Y3Au2Zn2Si4 in Immm / r2SCAN / bulk resistivity times mean free path along the axis where the product is largest: 41.4 ×10⁻¹⁶ Ω m²
NbV5Ir2 in P-4m2 / r2SCAN / bulk resistivity times mean free path along the axis where the product is largest: 13.9 ×10⁻¹⁶ Ω m²
Ga6LaPd4 in No. 187 / r2SCAN / bulk resistivity times mean free path along the axis where the product is largest: 19.5 ×10⁻¹⁶ Ω m²
Br6CrRb2Sn in No. 139 / r2SCAN+U+rVV10 / bulk resistivity times mean free path along the axis where the product is largest: 130 ×10⁻¹⁶ Ω m²
CaPt2Zn3 in No. 63 / r2SCAN / bulk resistivity times mean free path along the axis where the product is largest: 38.0 ×10⁻¹⁶ Ω m²
ScSn2Y3 in No. 72 / r2SCAN / bulk resistivity times mean free path along the axis where the product is largest: 44.7 ×10⁻¹⁶ Ω m² / spin polarization of the current: -7 %
Au5Ba in No. 191 / r2SCAN / bulk resistivity times mean free path along the axis where the product is largest: 17.6 ×10⁻¹⁶ Ω m²
MgAg4Al in Amm2 / r2SCAN / bulk resistivity times mean free path along the axis where the product is largest: 10.7 ×10⁻¹⁶ Ω m²
Zr2CoAu in P4/mmm / r2SCAN / bulk resistivity times mean free path along the axis where the product is largest: 31.5 ×10⁻¹⁶ Ω m²
GeRhSc2 in No. 11 / r2SCAN / bulk resistivity times mean free path along the axis where the product is largest: 52.0 ×10⁻¹⁶ Ω m²
RuV2Zr2 in No. 139 / r2SCAN / bulk resistivity times mean free path along the axis where the product is largest: 33.1 ×10⁻¹⁶ Ω m²
CaNi2Al3 in P6/mmm / r2SCAN / bulk resistivity times mean free path along the axis where the product is largest: 22.2 ×10⁻¹⁶ Ω m²
AgPt3Y4 in No. 6 / r2SCAN / bulk resistivity times mean free path along the axis where the product is largest: 28.5 ×10⁻¹⁶ Ω m²
Cu2GaPt5 in No. 55 / r2SCAN / bulk resistivity times mean free path along the axis where the product is largest: 15.6 ×10⁻¹⁶ Ω m²
FeMn3 in No. 63 / r2SCAN / bulk resistivity times mean free path along the axis where the product is largest: 24.1 ×10⁻¹⁶ Ω m² / spin polarization of the current: 42 %
Ni9Sc2W in No. 123 / r2SCAN / bulk resistivity times mean free path along the axis where the product is largest: 196 ×10⁻¹⁶ Ω m²